Q: What does PBEsol give for L12 TiAl₃?
A: The conventional cell volume is 61.58 Å³ and the number of formula units Z is 1.

Task: estimate the r2SCAN result for Ta2V2CrOs3 in Pm.
Answer: conventional cell volume 117.8 Å³, number of formula units Z 1 and volume per atom 14.73 Å³

Task: estimate the HSE06 result for Sr3GeN3 in R-3.
Answer: conventional cell volume (hexagonal axes, 42 atoms) 791.6 Å³

Task: estimate the HSE06 result for CuNiF₆ in P1̄.
Answer: conventional cell volume (Z = 1) 89.28 Å³

Task: estimate the OFR2 result for Be₃CdZn₂Te₆ in P3m1.
Answer: conventional cell volume (12 atoms) 312.1 Å³

Q: What does r2SCAN give for K₂PdH₄ in I4/mmm?
A: The conventional cell volume (14 atoms) is 259.1 Å³ and the volume per atom is 18.51 Å³.

Task: estimate the PBEsol result for MgPb₂S₃ in Immm.
Answer: conventional cell volume 276.5 Å³ and number of formula units Z 2

Q: What does r2SCAN give for KTa(BO₃)₂ in R3̄?
A: The conventional cell volume (hexagonal axes) is 375.9 Å³, the number of atoms in the cell is 30 and the volume per atom is 12.53 Å³.

Q: What does PBE give for Sr2V2Ir4Ge3 in Cmcm?
A: The conventional cell volume (Z = 4) is 893.6 Å³ and the volume per atom is 20.31 Å³.

Task: estimate the SevenNet-l3i5+D3(BJ) (machine-learned potential) result for 1T-SnSe2 in P-3m1.
Answer: conventional cell volume (Z = 1) 78.60 Å³

Q: What does PBEsol give for LiAlTe2 in I-42d?
A: The conventional cell volume is 474.2 Å³, the number of atoms in the cell is 16 and the volume per atom is 29.64 Å³.

Q: What does LDA give for VZn₃ in Pm3̄m?
A: The conventional cell volume (Z = 1) is 51.59 Å³.

Task: estimate the r2SCAN result for LaH₃ in P6₃/mmc.
Answer: conventional cell volume 98.75 Å³ and number of formula units Z 2

Task: estimate the LDA result for Bi₂PCl₂I in Pmn2₁.
Answer: conventional cell volume (Z = 2) 354.1 Å³

Q: What does PBEsol give for MnNi₅Ga₂ in I4/mmm (remark: not the ground state)?
A: The conventional cell volume is 182.7 Å³ and the number of atoms in the cell is 16.

Task: estimate the r2SCAN result for CuCoF₆ in P2₁/c.
Answer: conventional cell volume (16 atoms) 184.0 Å³

Q: What does PBE+D3 give for OsTe2 in Pa-3?
A: The conventional cell volume is 263.0 Å³ and the number of formula units Z is 4.

Q: What does r²SCAN+D3(BJ)-ATM give for KRb₂Cu₃As₂ in R3̄m?
A: The conventional cell volume (hexagonal axes) is 622.4 Å³, the number of formula units Z is 3 and the volume per atom is 25.93 Å³.

Task: estimate the r2SCAN result for Bi₄Ti₃O₁₂ in Aea2.
Answer: conventional cell volume 981.2 Å³ and number of atoms in the cell 76

Task: estimate the PET-OMat-S (machine-learned potential) result for SrMn₂Te₃ in P3̄m1 (remark: not the ground state).
Answer: conventional cell volume (Z = 1) 172.3 Å³

Q: What does MACE-MPA-0+D3(BJ) (machine-learned potential) give for BiSb₃Se₂Te₄ in Cm?
A: The conventional cell volume is 609.5 Å³ and the number of formula units Z is 2.

Q: What does PBEsol+U give for Li₂ZnGeSe₄ in I4̄2m?
A: The conventional cell volume (16 atoms) is 362.4 Å³ and the volume per atom is 22.65 Å³.

Task: estimate the optPBE-vdW result for Zr₂AgNiCu₂In₂ in P4̄m2.
Answer: conventional cell volume (8 atoms) 139.1 Å³

Task: estimate the r2SCAN result for BiCoTeO₆ in P3̄1c.
Answer: conventional cell volume 223.2 Å³, number of atoms in the cell 18 and volume per atom 12.40 Å³